| compound | space group | functional | cell volume V (Z = 1) [Å³] |
|---|---|---|---|
| CuScCl₄ | No. 10 | PBE+D3(BJ) | 133.5 |